{"formula": "LaZrTaN3", "sg": "P2_1/m", "xc": "DFT (r2SCAN)", "real part of the relative permittivity at 633 nm": 4.6, "imaginary part of the relative permittivity at 633 nm": 8.9}
{"formula": "GeB3 (110)", "sg": "Imma", "case": "outermost layer B, subsurface 2 B, from the bulk band edges", "xc": "DFT (r2SCAN)", "surface EA [eV]": 3.11}
{"formula": "ordered In0.5Ga0.5As", "sg": "Imma", "xc": "DFT (PBEsol)", "formation enthalpy [eV atom⁻¹]": -0.03}
{"formula": "Y2GeO5", "sg": "P21/c", "case": "at 300 K", "xc": "DFT (r2SCAN)", "intragrain lattice thermal conductivity along a for a grain size of 100 nm [W m⁻¹ K⁻¹]": 2.3, "lattice thermal conductivity along the b axis within a single 100 nm grain [W m⁻¹ K⁻¹]": 3.7, "lattice thermal conductivity along the c axis within a single 100 nm grain [W m⁻¹ K⁻¹]": 3.2}
{"formula": "Y4C7 (010)", "sg": "P2_1/c", "case": "outermost layer Y, subsurface Y and C", "xc": "DFT (r2SCAN)", "vacuum work function [eV]": 3.51}
{"formula": "BiSe2 (bismuth diselenide)", "sg": "C2/m", "case": "600 K", "xc": "r2SCAN+rVV10", "median speed of heat-carrying phonons along the highest-κ direction [km/s]": 1.3, "median lifetime of heat-carrying phonons along the direction of highest thermal conductivity [ps]": 5.0}
{"formula": "Y2O2(SO4) (yttrium oxysulphate)", "sg": "C2/c", "case": "(001) face, outermost layer Y, subsurface O, from the bulk band edges", "xc": "DFT (r2SCAN)", "surface EA [eV]": -0.13}
{"formula": "Mn4Nb2O9", "sg": "Cc", "xc": "r2SCAN+U shifted to the HSE06 gap", "n(0)": 2.20, "electronic dielectric constant": 4.85, "real part of the complex refractive index at 589 nm": 2.30, "long-wavelength refractive-index anisotropy": 0.057, "refractive-index anisotropy at 589 nm": 0.062, "Abbe number Vd": 16}
{"formula": "RhIr5B4", "sg": "C2/m", "xc": "DFT (r2SCAN)", "resistivity–mean free path product along the worst axis [×10⁻¹⁶ Ω m²]": 12.8}
{"formula": "amorphous Ga0.6Al0.4O1.5–4H-SiC interface", "xc": "r2SCAN with hybrid band edges", "remark": "a learned potential made the glass; this method failed a lab check: barrier for electrons", "conduction-band offset ΔEc (barrier for electrons) [eV]": -0.475}
{"formula": "Ba2Mg6PdGa", "sg": "R-3m", "xc": "DFT (r2SCAN)", "resistivity–mean free path product along the worst axis [×10⁻¹⁶ Ω m²]": 38.2}
{"formula": "PtNb8S20", "sg": "C2/m", "xc": "r2SCAN+rVV10", "shear modulus [GPa]": 22.9, "elastic modulus [GPa]": 58.1, "Poisson's coefficient ν": 0.27, "ρ [g/cm^3]": 4.56, "K [GPa]": 34.5, "A^U": 3.9}
{"formula": "Cs2InV2F7", "sg": "I4/mmm", "xc": "r2SCAN+U", "hull distance [meV atom⁻¹]": 96, "ρ [g/cm^3]": 4.92}
{"formula": "Ti2VRh", "sg": "P4/mmm", "xc": "r2SCAN with spin–orbit coupling", "vanadium orbital moment m_orb for S ∥ c [μB]": -0.016, "rhodium orbital moment m_orb for S ∥ c [μB]": 0.002, "m_orb(V) for M ∥ a [μB]": -0.016, "m_orb(Rh) for M ∥ a [μB]": 0.000}
{"formula": "Ti4FePt5", "sg": "P4/mmm", "xc": "DFT (r2SCAN)", "mean imaginary dielectric constant ε₂ due to interband transitions at wavelengths of 800 to 2500 nm": 35}
{"formula": "ordered ScIn0.5Al2.5", "sg": "Amm2", "xc": "DFT (r2SCAN)", "unscreened Drude plasma energy [eV]": 4.82, "smallest principal Drude plasma energy ħω_p [eV]": 4.60, "lowest plasmon energy ħω_pl [eV]": 14.51, "−Re(ε)/Im(ε) at a wavelength of 633 nm": 0.08, "solar absorptance of an opaque sample [%]": 38, "visible transmittance T_vis at a film thickness of 10 nm [%]": 16}
{"formula": "Au2SnF8", "sg": "P-1", "case": "holes", "xc": "HSE06 with spin–orbit coupling", "remark": "The holes are so heavy that they may hop rather than move in bands, which the calculation assumes", "thermoelectric power at 300 K and a carrier density of 1e+18 cm⁻³ [uV/K]": 784, "thermoelectric power at 300 K and a carrier density of 1e+19 cm⁻³ [uV/K]": 585, "thermoelectric power at 300 K and a carrier density of 1e+20 cm⁻³ [uV/K]": 387, "thermoelectric power at 300 K and a carrier density of 1e+21 cm⁻³ [uV/K]": 189}
{"formula": "Ni6Cu2Zn", "sg": "Fmmm", "xc": "DFT (PBEsol)", "isotropic aggregate VP [km/s]": 5.785, "transverse sound velocity vt of the polycrystalline aggregate [km/s]": 2.990, "θD^el [K]": 450.9}
{"formula": "I41/amd BaCu2O2(001) on R-3m NaInSe2(10-14)", "xc": "r2SCAN+rVV10 with HSE06 band edges", "valence band lineup (film measured from the substrate) [eV]": 0.16, "conduction band lineup (film measured from the substrate) [eV]": 0.96}
{"formula": "TiAuZn4", "sg": "P6/mmm", "case": "at the lattice parameters of ZrAuZn4", "xc": "DFT (r2SCAN)", "theoretical band gap [eV]": 0.00}
{"formula": "La4Rh3Ga16", "sg": "P4/mmm", "xc": "DFT (r2SCAN)", "n(Ga 4s) per atom summed over filled states": 1.1, "EF-referenced center of mass of the occupied Ga 4s partial DOS [eV]": -6.18, "n(Ga 4p) per atom summed over filled states": 1.9, "EF-referenced center of mass of the occupied Ga 4p partial DOS [eV]": -3.13}
{"formula": "CsNaNpI6", "sg": "P-31c", "xc": "r2SCAN+U", "average Bader charge of Cs [e]": 0.86, "average Bader charge of Na [e]": 0.87, "average Bader charge of Np [e]": 1.97, "average Bader charge of I [e]": -0.62}
{"formula": "B3 aluminium arsenide", "case": "Be on the Al site adjacent to a missing Al atom", "xc": "hybrid DFT (HSE06)", "remark": "the host may rearrange around Be_Al–v_Al(0); Be_Al–v_Al can rearrange into a lower defect; shallow levels aren't counted", "highest stable charge state q_max [e]": 0}
{"formula": "ZnBeSe2", "sg": "Pmn2_1", "xc": "DFT (r2SCAN)", "rms vibrational amplitude of zinc along a single axis at T = 0 K [Å]": 0.047, "rms vibrational amplitude of beryllium along a single axis at T = 0 K [Å]": 0.070, "rms vibrational amplitude of selenium along a single axis at T = 0 K [Å]": 0.040}
{"formula": "Y2Pd2Sn", "sg": "P4/mbm", "xc": "DFT (r2SCAN)", "shear modulus [GPa]": 33.1, "elastic modulus [GPa]": 89.0, "Poisson's coefficient ν": 0.34, "ρ [g/cm^3]": 7.72, "K [GPa]": 95.5, "A^U": 0.25}
{"formula": "CuPt-ordered GaAs0.5P0.5", "case": "native P interstitial", "xc": "r2SCAN with HSE06 band edges", "zero-phonon line (ZPL) for hole capture at q = -1 [eV]": 1.02, "Franck–Condon shift for hole capture at charge -1 [eV]": 0.25, "average vibrational quantum for hole capture by a center of charge -1 [meV]": 26, "lower bound on the Huang–Rhys factor S for hole capture in charge state -1": 9.6, "classical energy barrier for hole capture by multiphonon emission at charge -1 [eV]": 0.59, "luminescence peak if a centre of charge -1 captures a hole radiatively [eV]": 0.77}
{"formula": "ordered NaBr0.25Cl0.75", "sg": "Amm2", "xc": "HSE06+BSE", "lowest direct exciton binding energy [eV]": 1.320, "EX (lowest bright state) [eV]": 4.256, "BSE refractive index at 589 nm": 1.650}
{"formula": "amorphous Al29.6La14.6O34.6N21.2", "xc": "r2SCAN+rVV10", "remark": "a learned potential made the glass", "mass density [g/cm^3]": 4.50}
{"formula": "CaLaTiO4", "sg": "Aem2", "xc": "r2SCAN+U shifted to the HSE06 gap", "refractive index na at 589 nm": 3.34, "index of refraction for b-polarized light (589 nm)": 3.13, "n (E ∥ c, λ = 589 nm)": 2.24}
{"formula": "Al2TeO6", "sg": "P42/mnm", "case": "(101) surface", "xc": "DFT (r2SCAN)", "surface ionization potential [eV]": 7.43}
{"formula": "MnNpO4", "sg": "Cmmm", "xc": "r2SCAN+U", "plasma frequency ωp [eV]": 1.45, "vF,rms [×10⁵ m/s]": 2.57, "product of resistivity and mean free path [×10⁻¹⁶ Ω m²]": 63.4, "smallest principal plasma frequency [eV]": 1.06, "maximum plasma frequency [eV]": 1.77, "product of resistivity and electron mean free path along the most favourable axis [×10⁻¹⁶ Ω m²]": 43.0}
{"formula": "Pb3SiO6", "sg": "R-3", "xc": "MACE-MPA-0 (machine-learned potential)", "incompressibility [GPa]": 130}